Computed values

Crystal & Symmetry & Case & Method & Calculated band gap [eV] \\
\hline
HgCu$_2$GeS$_2$Se$_2$ & #42 & (110) face, slab thickness = 5.6 Å & HSE12 & 2.30 \\
lanthanum zirconium sulfide (LaZrS$_3$) & #63 & - & HSE06 & 0.00 \\